Simulation summary

When h-terbium indate is calculated with DFT-r2SCAN, the refractive indices for light polarised (across c) is 2.016 and the refractive indices for light polarised (along c) is 2.044.
When Bi3Au2Sr2 in C2/m is calculated with r2SCAN+rVV10, the mean Bader charge (Sr) is 1.40 e, the mean Bader charge (Au) is -1.00 e and the mean Bader charge (Bi) is -0.27 e.
When Cr3Mn3Sb2O16 in Cm is calculated with r2SCAN+U, the formation energy is -1.9 eV/atom.
We ran DFT-r2SCAN on Sn4Ga4Sr in P42/nmc and found that its field gradient Vzz (Sr) is 2.45 ×10²¹ V/m², its field gradient's asymmetry (Sr) is 0.00, its quadrupole coupling size (Sr) is 18.1 MHz, its highest NQR line (Sr) is 3.01 MHz, its field gradient Vzz (Ga) is 3.20 ×10²¹ V/m² and its field gradient's asymmetry (Ga) is 0.84.
We ran DFT-r2SCAN on Ni2Y2Si3 in Cmcm and found that its states at the Fermi level is 0.45 per eV per atom.
We ran r2SCAN+rVV10 on Bi2In3Ba2 in C2/m and found that its nearest neighbours (In–In) is 2.83 Å, its nearest neighbours (In–Bi) is 3.00 Å and its nearest neighbours (Ba–Bi) is 3.66 Å.
We ran r2SCAN+rVV10 on CuYCaTe3 in P21/m and found that its mean on site force constant (Ca) is 55 N/m, its mean on site force constant (Y) is 108 N/m, its mean on site force constant (Cu) is 43 N/m and its mean on site force constant (Te) is 92 N/m.
When InAl2B2As5 in R3m (+2.25% shear strain between [11-20] and [0001]) is calculated with DFT-PBEsol, the lowest optical phonon at the zone centre (negative if imaginary) is 33.73 cm⁻¹.
We ran r2SCAN+rVV10 on NbCl4 (niobium(IV) chloride) in C2/m and found that its computed band gap is 1.2 eV.
When Ru2MgSr3O9 in P21/c is calculated with r2SCAN shifted to the HSE06 gap, the refractive index at 589 nm (along b) is 2.64, the refractive index at 589 nm (perpendicular to the ab plane) is 2.64 and the refractive index at 589 nm (along a) is 2.72.
When Bi2MgLa in P4/nmm is calculated with r2SCAN+rVV10, the elastic constant (C11) is 85.8 GPa, the elastic constant (C12) is 38.2 GPa, the elastic constant (C13) is 33.3 GPa, the elastic constant (C33) is 74.1 GPa, the elastic constant (C44) is 26.1 GPa and the elastic constant (C66) is 38.7 GPa.
We ran DFT-HSE06 on a neutral Pt(i) center in PtNiSr3O6 in R-3c (cell size N_atoms = 44) and found that its computed widest gap near the Fermi level is 2.545 eV, its computed gap between filled and empty levels is 2.545 eV, its net spin moment of the cell is 8 μB and its largest spin moment on one atom is 1.729 μB.
When a Pr(Cd) center in Cd7MgO8 in P3m1 (3d position, fractional coordinates 0.5, 0.5, 0.99, optimal growth conditions for forming this defect) is calculated with r2SCAN with HSE06 band edges (remark: further charges may be stable; Its formation energy is below zero at every Fermi level, so either the crystal takes up this defect in bulk, or a competing phase that would limit it isn't listed), the formation energy with Fermi level at valence band top (charge +1) is -2.01 eV.
When ThSi2-type barium digermanide is calculated with DFT-r2SCAN, the bulk modulus is 44 GPa.
We ran DFT-r2SCAN on Nb2Co2In in Cmmm and found that its mean field temperature is 480 K.
We ran r2SCAN+rVV10 on PuMnRbSe3 in P21/m and found that its energy above hull is 21 meV/atom, its cohesive energy is 4.20 eV/atom, its density is 5.59 g/cm³ and its formation energy with spin-orbit coupling is -1.507 eV/atom.